Within r2SCAN with HSE06 band edges, a calcium-on-scandium antisite in CaAgScS$_{3}$ (space group P2$_{1}$/m) (in the growth that favours it most) is found to have a formation energy E$_{f}$ of the defect with charge 0 for a Fermi level at the top of the valence band of 0.79 eV and a formation energy E$_{f}$ of the defect with charge -1 for a Fermi level at the top of the valence band of 0.81 eV.
amorphous Si$_{0.7}$Ge$_{0.2}$Sr$_{0.1}$O$_{x}$ was studied in r2SCAN+rVV10 (remark: a learned potential made the glass), where its minimum thermal conductivity at 300 K (Cahill-Pohl model) equals 0.93 W/(m K), its Cahill–Pohl κ$_{min}$ in the high-temperature limit equals 1.0 W/(m K), its longitudinal sound speed c$_{L}$ equals 5.13 km/s and its transverse sound velocity equals 3.05 km/s.
SrTaNbIr2 (space group I-4m2) was studied in DFT-r2SCAN (remark: metallic, and in good metals electrons carry most of the heat), where its B/G equals 2.42, its speed of longitudinal sound waves equals 4.35 km/s, its transverse speed of sound equals 2.24 km/s, its average speed of sound equals 2.51 km/s, its Debye temperature equals 270 K and its minimum lattice thermal conductivity κ$_{min}$ equals 0.64 W/(m K).
Within DFT-r2SCAN, GdNbO4 (space group C2/c) (at 600 K) is found to have a lattice thermal conductivity (k$_{L}$) of 2.5 W/(m K), an isotopically pure lattice thermal conductivity of 2.5 W/(m K), a lattice contribution to the thermal conductivity with 100 nm grains of 2.2 W/(m K), a lattice heat diffusivity of 0.84 mm²/s, a volumetric heat capacity at constant volume of 3.02 MJ/(m³ K) and a heat-capacity-weighted anharmonic linewidth-to-frequency ratio in percent of 5.2.
Ba3Zr2S7 (space group P42/mnm) (at 300 K) was studied in r2SCAN+rVV10, where its upper cut-off frequency enclosing 50% of the integrated spectral thermal conductivity κ(ω) for 100 nm grains equals 116 cm-1 and its upper cut-off frequency enclosing 90% of the integrated spectral thermal conductivity κ(ω) for 100 nm grains equals 218 cm-1.
Within DFT-r2SCAN, HfPt$_{5}$Zn$_{2}$ (space group I4/mmm) is found to have an average net Bader charge per Hf atom of 2.01 e, an average net Bader charge per Pt atom of -0.66 e and an average net Bader charge per Zn atom of 0.63 e.
MgLaCuGa (space group F$\bar{4}$3m) was studied in DFT-HSE06, where its near-Fermi-level density of states (DOS, window half-width ≈ 0.2 eV) equals 0.389 states/eV per atom, its mean Fermi velocity ⟨v$_{F}$⟩ equals 6.820 10⁵ m/s, its G$_{Hill}$ equals 27.21 GPa, its Hill-averaged Young's modulus equals 70.79 GPa, its second-order elastic constant C$_{11}$ equals 93.42 GPa and its second-order elastic constant C$_{12}$ equals 42.04 GPa.
Within r2SCAN+rVV10, C$_{6}$H$_{9}$NO$_{7}$S (space group P$\bar{1}$) is found to have an energy above hull (E$_{hull}$) of 294 meV atom⁻¹, an E$_{coh}$ per atom of 4.51 eV/atom and a mass density of 1.64 g cm⁻³.